calcium copper magnesium oxide (CaCuMg30O32) (P4/mmm); r2SCAN shifted to the HSE06 gap; real part of the refractive index at 589 nm with the electric field perpendicular to c 1.66; n_c(589 nm) 1.67
potassium sodium zirconium selenide (KNaZrSe3) (C2/c); r2SCAN+rVV10 shifted to the HSE06 gap; n(589 nm) at 27° from the a axis 2.36; index of refraction along b at a wavelength of 589 nm 2.65; refractive index at 589 nm at 13° to the c axis 2.73
Li2CaNpCl8 (P-1); r2SCAN+rVV10 shifted to the HSE06 gap; n(589 nm) at 42° from the b axis 1.69; refractive index at 589 nm at 19° to the c axis 1.74; n(589 nm) at 36° from the a axis 1.75
gadolinium orthovanadate (GdVO4) (P4/nbm); r2SCAN shifted to the HSE06 gap; real part of the refractive index at 589 nm with the electric field perpendicular to c 2.24; n_c(589 nm) 2.39
sodium acid fluoride (NaHF2) (R-3m); r2SCAN shifted to the HSE06 gap; real part of the refractive index at 589 nm with the electric field perpendicular to c 1.27; n_c(589 nm) 1.34 [measured: refractive index = 1.33 (single crystal, at 589 nm, along c)]
Sr2MnMoO6 (I4/m); r2SCAN+U shifted to the HSE06 gap; real part of the refractive index at 589 nm with the electric field perpendicular to c 2.00; n_c(589 nm) 2.40
Na4TeO5 (P-1); r2SCAN shifted to the HSE06 gap; n(589 nm) at 35° from the b axis 1.70; n(589 nm) at 43° from the a axis 1.73; refractive index at 589 nm at 18° to the c axis 1.74
potassium bismuth chromium chloride (KBiCrCl6) (C2/c); r2SCAN+U+rVV10 shifted to the HSE06 gap; refractive index at 589 nm at 12° to the c axis 1.79; refractive index at 589 nm nearly normal to the ac plane 1.85; n(589 nm) at 16° from the a axis 1.85
Ba3ZnTa2O9 (P-3m1); r2SCAN shifted to the HSE06 gap; real part of the refractive index at 589 nm with the electric field perpendicular to c 2.11; n_c(589 nm) 2.10
Zn2As2O7 (C2/m); r2SCAN shifted to the HSE06 gap; n(589 nm) at 33° from the a axis 1.82; refractive index at 589 nm at 48° to the c axis 1.83; index of refraction along b at a wavelength of 589 nm 1.84
barium magnesium beryllium chloride (BaMgBe2Cl8) (R-3); r2SCAN shifted to the HSE06 gap; real part of the refractive index at 589 nm with the electric field perpendicular to c 1.78; n_c(589 nm) 1.77
strontium zinc zirconium selenide (Sr2ZnZrSe5) (Cmc21); r2SCAN+rVV10 shifted to the HSE06 gap; refractive index for 589 nm light polarised parallel to the a-axis 3.35; index of refraction along b at a wavelength of 589 nm 3.06; n_c(589 nm) 2.88
C14H19ClO (P21/m); r2SCAN+rVV10 shifted to the HSE06 gap; index of refraction along b at a wavelength of 589 nm 1.56; refractive index at 589 nm at 39° to the c axis 1.74; n(589 nm) at 28° from the a axis 1.89
calcium copper oxide (CaCu2O4) (Pbcm); r2SCAN shifted to the HSE06 gap; refractive index for 589 nm light polarised parallel to the a-axis 2.29; index of refraction along b at a wavelength of 589 nm 3.19; n_c(589 nm) 3.42
cesium yttrium magnesium chloride (CsYMgCl6) (P312); r2SCAN+rVV10 shifted to the HSE06 gap; real part of the refractive index at 589 nm with the electric field perpendicular to c 1.64; n_c(589 nm) 1.63
Sr2ZnCoO2S2 (P3m1); r2SCAN shifted to the HSE06 gap; real part of the refractive index at 589 nm with the electric field perpendicular to c 2.13; n_c(589 nm) 1.98
Cs2Li3I5 (C2/m); r2SCAN+rVV10 shifted to the HSE06 gap; index of refraction along b at a wavelength of 589 nm 1.87; refractive index at 589 nm at 10° to the c axis 1.88; n(589 nm) nearly ⊥ bc 1.88
Na2Nb4O11 (Cc); r2SCAN shifted to the HSE06 gap; n(589 nm) at 7° from the a axis 2.22; index of refraction along b at a wavelength of 589 nm 2.30; refractive index (589 nm, nearly ⊥ ab plane) 2.35
C14H12Br4 (P-1); r2SCAN+rVV10 shifted to the HSE06 gap; n(589 nm) at 48° from the a axis 1.81; n(589 nm) at 14° from the b axis 1.93; refractive index at 589 nm at 37° to the c axis 2.32
CsAtO3 (R3m); r2SCAN shifted to the HSE06 gap+SOC; real part of the refractive index at 589 nm with the electric field perpendicular to c 2.42; n_c(589 nm) 2.07
lithium technetium hydride (Li4TcH5) (I4/m); r2SCAN shifted to the HSE06 gap; real part of the refractive index at 589 nm with the electric field perpendicular to c 2.51; n_c(589 nm) 2.45
Sr3Sb2Te2S4 (R-3m); r2SCAN+rVV10 shifted to the HSE06 gap; real part of the refractive index at 589 nm with the electric field perpendicular to c 4.21; n_c(589 nm) 3.48
Mo3O4(PO4)3 (P-1); r2SCAN+U shifted to the HSE06 gap; n(589 nm) nearly ⊥ bc 1.97; refractive index at 589 nm at 36° to the c axis 2.09; n(589 nm) at 46° from the b axis 2.15
ordered LiI0.5Br0.25Cl0.25 (Pmn21); r2SCAN+rVV10 shifted to the HSE06 gap; refractive index for 589 nm light polarised parallel to the a-axis 1.77; index of refraction along b at a wavelength of 589 nm 1.78; n_c(589 nm) 1.79